Calculated properties

PBE gives FePd2Pt in Pmmm, No. 47 a volume of the conventional unit cell (4 atoms) of 59.21 Å³ and a volume per atom of 14.80 Å³.
PBEsol, at 300 K with vibrations, on the crystal relaxed again in that predicts that magnesium chromite in Cmcm, No. 63 has a volume of the conventional unit cell of 258.7 Å³ and a number of atoms in the cell of 28.